First-principles data

Crystal; Symmetry; System; Theory; Remark; M_tot per cell [μ_B]; Largest atomic spin magnetic moment [μ_B]
WMo3; Fm-3m; Mn substituting for Mo (next to 8 Mo), 1 in 24; SCAN+rVV10; doubtful: the moment doesn't fit the electron count, so bands are partly filled on this k-mesh; 3.223; 3.433